First-principles data

| crystal | space group | method | energy above hull [meV/atom] | cohesive energy [eV/atom] | states at Fermi level [per eV per atom] | unenhanced Sommerfeld coefficient [mJ/(mol K²)] | density [g/cm³] | formation energy with spin-orbit coupling [eV/atom] |
|---|---|---|---|---|---|---|---|---|
| Sc2WRu3 | Cmmm | r²SCAN | 15 | 6.29 | 0.26 | 3.66 | 10.13 | -0.468 |